Simulation summary

1. yttrium hafnium boride (YHf2B6) (P6/mmm, hexagonal): DFT-r2SCAN bulk resistivity at room temperature 7.5 uOhm cm
2. intermetallic LuGa2Al2 (I4/mmm, tetragonal), -1% (001) biaxial strain: CHGNet 0.3.0 (machine-learned potential) atomic volume 18.7 Å³/atom
3. cesium ytterbium bismuth phosphide (Cs2Yb2BiP) (P4mm, tetragonal): r2SCAN+rVV10 energy above the hull (EAH) 111 meV atom⁻¹, crystal binding energy relative to isolated atoms 2.92 eV per atom, mass per unit volume 6.18 g cm⁻³, E_form (SOC) -0.868 eV per atom
4. titanium molybdenum carbide (Ti2MoC3) (Pnma, orthorhombic): DFT-r2SCAN mean atoms-in-molecules (AIM) charge on Ti 1.77 e, mean atoms-in-molecules (AIM) charge on Mo 1.58 e, mean atoms-in-molecules (AIM) charge on C -1.71 e
5. intermetallic Pt7Cu (Fm-3m, cubic), absolute temperature 600 K: DFT-r2SCAN (remark: metallic, and in good metals electrons carry most of the heat; by r2SCAN, their part is 76 W/(m K) at 300 K; the lattice part leaves out scattering by electrons, so may be too high) lattice thermal conductivity 2.4 W/m-K, phonon thermal conductivity of the isotopically pure crystal 2.4 W/m-K, lattice thermal conductivity at a crystallite size of 100 nm 2.1 W/m-K, thermal diffusivity due to phonons 0.85 mm²/s, constant-volume volumetric heat capacity ρc_v 2.76 MJ/(m³ K), heat-capacity-weighted mean anharmonic linewidth relative to frequency (%) 4.0
6. α-GeTe (R3m), interstitial Ru, in the growth that favours it most: r2SCAN+rVV10 with HSE06 band edges formation energy at the VBM for charge state +3 3.15 eV, formation energy at the VBM for charge state +1 2.44 eV, formation energy at the VBM for charge state 0 2.44 eV, formation energy at the VBM for charge state -1 2.81 eV, formation energy at the VBM for charge state -2 3.25 eV
7. WSTe/HfSeS bilayer: r2SCAN+rVV10 with HSE06 band edges (remark: unreliable, as it has next to no gap; this method failed a lab check: barrier for holes) valence band offset ΔE_v (positive if lower in WSTe) -1.28 eV
8. HfZrO4 (Pc), Hf vacancy, an ordered alloy: PBE0 (remark: v_Hf can rearrange into a lower defect) metastable E(2−/3−) - E_VBM 2.52 eV, metastable E(3−/4−) - E_VBM 2.08 eV